* Er2PdGe6 (Amm2, No. 38): r2SCAN meta-GGA (remark: 4f moments left out) net moment 0.00 μB/formula unit
* SnReSe4 (P2/m, No. 10): r2SCAN meta-GGA (remark: another spin order may be lower) net moment 1.40 μB/formula unit
* IrCo2PtSi4 (Pmmm): DFT-LDA net moment 0.00 μB/formula unit
* KAsH2 (P21/m): r²SCAN+rVV10 net moment 0.00 μB/formula unit
* CsLa2AgHgTe5 (P21/c): r2SCAN meta-GGA net moment 0.00 μB/formula unit
* Li2CdBr4 (Pmn2_1, No. 31): r²SCAN+rVV10 net moment 0.00 μB/formula unit
* LaCo4Ga (P6/mmm): r2SCAN meta-GGA net moment 0.00 μB/formula unit
* Hf4CO (P2_1/c, No. 14): r2SCAN meta-GGA net moment 0.00 μB/formula unit
* WFeNi6 (P4/mmm, No. 123): DFT-LDA (remark: another spin order may be lower) net moment 4.43 μB/formula unit
* ZnFe2TcO6 (R3, No. 146): r2SCAN meta-GGA net moment 2.0 μB/formula unit
* LaCo12B6 (R-3m, No. 166): r2SCAN meta-GGA net moment 9.30 μB/formula unit
* Sc2Ge2TeF13 (P-1, No. 2): r²SCAN+rVV10 net moment 0.00 μB/formula unit
* ScTa4Fe5 (P4/mmm, No. 123): WC (remark: other calculations of this phase find no net moment) net moment 2.77 μB/formula unit
* Co3Al4 (R3m, No. 160): r2SCAN meta-GGA (remark: another spin order may be lower) net moment 4.26 μB/formula unit
* Li2BeCl4 (Fddd, No. 70): r2SCAN meta-GGA net moment 0.00 μB/formula unit
* Ce4Pa3UN8 (R-3m, No. 166): r2SCAN meta-GGA net moment 0.75 μB/formula unit
* KCuTe (P6_3/mmc, No. 194): r²SCAN+rVV10 net moment 0.00 μB/formula unit
* Fe8B3C (P422, No. 89): OFR2 (remark: another spin order may be lower) net moment 16.10 μB/formula unit
* Y2Co2Ga (Cmmm, No. 65): r2SCAN meta-GGA net moment 0.00 μB/formula unit
* NaBaCo2O4 (I-4, No. 82): r²SCAN+U net moment 1.00 μB/formula unit
* LaPtSn (P6_3/mmc, No. 194): r2SCAN meta-GGA net moment 0.00 μB/formula unit
* CuBTe2 (I-42d): r²SCAN+rVV10 net moment 0.00 μB/formula unit
* VAu5 (Amm2, No. 38): GGA-PBEsol (remark: another spin order may be lower) net moment 1.81 μB/formula unit
* Na7O2(PO4) (P2_13, No. 198): r2SCAN meta-GGA net moment 0.00 μB/formula unit